Computed values

DFT-r2SCAN gives O4S5U5 (I4/mmm) (remark: the magnetic order is undecided) a maximum on-site magnetic moment of 2.32 Bohr magnetons, a magnetisation μ_0M of 0.53 T and a Fermi-level spin polarization magnitude of 96 %.